First-principles data

At the PBE+D3(BJ) level, a freestanding sheet of SnGeS₂Se₂ (Pm, #6) (3 layers) shows a cleavage energy Ecl of 0.37 J m⁻². According to r²SCAN+D3(BJ), a freestanding sheet of 2H-TaS₂ (3 layers) has a cleavage energy Ecl of 0.47 J m⁻². According to PBE+D3(BJ), a freestanding sheet of BVCGe (R3m, #160) (2 layers) has a cleavage energy Ecl of 0.70 J m⁻². At the PBEsol+D3 level, a freestanding sheet of Al₂SeS (R3m, #160) (1 layer) shows a cleavage energy Ecl of 0.31 J m⁻². According to PET-OMat-S+D3(BJ) (machine-learned potential), a freestanding sheet of WS₂ (P6₃/mmc, #194) (2 layers) has a cleavage energy Ecl of 0.54 J m⁻². At the PET-OMat-S+D3(BJ) (machine-learned potential) level, a freestanding sheet of PbSnI₄ (P2/m, #10) (2 layers) shows a cleavage energy Ecl of 0.19 J m⁻². According to LDA, a sheet of CdI2-type GeI2 (P-3m1) (4 layers) has a cleavage energy Ecl of 0.15 J m⁻². According to PBE+D3(BJ), a freestanding sheet of TaMoSe₂S₂ (Cm, #8) (1 layer) has a cleavage energy Ecl of 0.61 J m⁻². At the rev-vdW-DF2 level, a freestanding sheet of NiPO₃ (C2/m, #12) (2 layers) (remark: not the ground state) shows a cleavage energy Ecl of 0.37 J m⁻². At the rev-vdW-DF2 level, a freestanding sheet of CrOCl (Pmmn, #59) (1 layer) shows a cleavage energy Ecl of 0.22 J m⁻². At the PBE level, a freestanding sheet of W₂S₃Se (Cm, #8) (3 layers) (remark: doubtful: it includes the strain energy of another functional's geometry) shows a cleavage energy Ecl of -0.09 J m⁻². According to PBE+D3(BJ), a sheet of ReSTe (P63mc) (1 layer) has a cleavage energy Ecl of 0.69 J m⁻². At the LDA level, a freestanding sheet of MoSeTe (P3m1, #156) (1 layer) shows a cleavage energy Ecl of 0.26 J m⁻². At the PBE+D3(BJ) level, a freestanding sheet of BiSbSTe₂ (R3m, #160) (2 layers) shows a cleavage energy Ecl of 0.46 J m⁻². At the LDA level, a freestanding sheet of InTe (P6̄m2, #187) (2 layers) shows a cleavage energy Ecl of 0.22 J m⁻². According to rev-vdW-DF2, a freestanding sheet of TiCrCl₆ (C2, #5) (2 layers) has a cleavage energy Ecl of 0.21 J m⁻². According to PBE+D3(BJ), a freestanding sheet of HfTe₂ (P3̄m1, #164) (2 layers) has a cleavage energy Ecl of 0.54 J m⁻². According to PET-OMAD-S+D3(BJ) (machine-learned potential), a freestanding sheet of WSSe (R3m, #160) (2 layers) has a cleavage energy Ecl of 0.97 J m⁻². At the CHGNet 0.3.0+D3(BJ) (machine-learned potential) level, a freestanding sheet of CdCl₂ (R3̄m, #166) (4 layers) shows a cleavage energy Ecl of 0.16 J m⁻². According to PBE+D3(BJ), a sheet of Pt2SSe3 (P2/m) (1 layer) has a cleavage energy Ecl of 0.65 J m⁻². According to PET-OMAD-S+D3(BJ) (machine-learned potential), a freestanding sheet of BiSbS₃ (Cm, #8) (1 layer) has a cleavage energy Ecl of 0.59 J m⁻². According to rev-vdW-DF2, a sheet of CuPbO2 (P4mm) (1 layer) has a cleavage energy Ecl of 0.48 J m⁻². According to PBE+D3(BJ), a freestanding sheet of Hf₃ZrSSe₇ (Cm, #8) (2 layers) has a cleavage energy Ecl of 0.45 J m⁻². According to PBE+D3(BJ), a freestanding sheet of 1T-HfS₂ (2 layers) has a cleavage energy Ecl of 0.42 J m⁻².